Q: What does BLYP+D3(BJ) give for BiAsSe3 (space group No. 160)?
A: The wavenumber of the lowest-lying optical phonon at the Brillouin zone centre (negative if imaginary) is 55.16 cm^-1.

Q: What does DFT (PBEsol) give for SnCuLa3Se7 (space group No. 173)?
A: The wavenumber of the lowest-lying optical phonon at the Brillouin zone centre (negative if imaginary) is 41.30 cm^-1.

Task: estimate the PET-OMat-S (machine-learned potential) result for AgAu3 (space group No. 25) (under an applied pressure of 1.5 GPa).
Answer: wavenumber of the lowest-lying optical phonon at the Brillouin zone centre (negative if imaginary) 42.57 cm^-1

Q: What does MACE-MPA-0 (machine-learned potential) give for Al2In2SbAs3 (space group No. 115)?
A: The wavenumber of the lowest-lying optical phonon at the Brillouin zone centre (negative if imaginary) is 42.87 cm^-1.

Task: estimate the DFT (r2SCAN) result for Bi2Sr3O8 (space group No. 166) (using the Sr3V2O8 cell parameters).
Answer: wavenumber of the lowest-lying optical phonon at the Brillouin zone centre (negative if imaginary) -181.2 cm^-1, mean clamped-ion dielectric constant 4.322 and orientationally averaged refractive index in the long-wavelength limit 2.079

Q: What does DFT (PBEsol) give for Sn3PbSi2 (space group Imm2) (+2.4% biaxial strain in the (100) plane)?
A: The wavenumber of the lowest-lying optical phonon at the Brillouin zone centre (negative if imaginary) is 30.20 cm^-1.

Q: What does MACE-MPA-0 (machine-learned potential) give for AlNb2Ti (space group No. 131)?
A: The wavenumber of the lowest-lying optical phonon at the Brillouin zone centre (negative if imaginary) is 104.4 cm^-1.

Task: estimate the DFT-LDA result for Sc2SiGeS6 (space group No. 146).
Answer: wavenumber of the lowest-lying optical phonon at the Brillouin zone centre (negative if imaginary) 108.7 cm^-1

Task: estimate the DFT (PBEsol) result for Al3InN3As (space group No. 160) (-0.75% (0001) biaxial strain).
Answer: wavenumber of the lowest-lying optical phonon at the Brillouin zone centre (negative if imaginary) 67.35 cm^-1

Task: estimate the DFT (PBEsol) result for Sn4SSe2Te (space group No. 12) (using the Pb4SSe2Te cell parameters).
Answer: wavenumber of the lowest-lying optical phonon at the Brillouin zone centre (negative if imaginary) -75.07 cm^-1

Task: estimate the DFT (PBEsol) result for Ba2N2H (space group No. 15) (+2% (001) biaxial strain).
Answer: wavenumber of the lowest-lying optical phonon at the Brillouin zone centre (negative if imaginary) 60.25 cm^-1

Q: What does DFT (r2SCAN) give for AuPtScMg (space group No. 216)?
A: The wavenumber of the lowest-lying optical phonon at the Brillouin zone centre (negative if imaginary) is 66.69 cm^-1, the total EPC strength λ is 0.480 and the electron MFP at 300 K is 7.454 nm.